Simulation summary

We ran SevenNet-0 (machine-learned potential) on Fe4ZrSi3 (P4/mmm) and found that its G_H is 70.47 GPa, its polycrystalline Young's modulus (Hill) is 194.2 GPa, its c11 is 393.4 GPa, its c12 is 220.3 GPa, its c13 is 226.8 GPa and its c33 is 284.7 GPa. When V4Pt (R-3m) is calculated with PET-MAD-S 1.6 (machine-learned potential), the G_H is 66.58 GPa, the polycrystalline Young's modulus (Hill) is 178.9 GPa, the c11 is 285.6 GPa, the c12 is 175.2 GPa, the c13 is 131.4 GPa and the c33 is 275.7 GPa.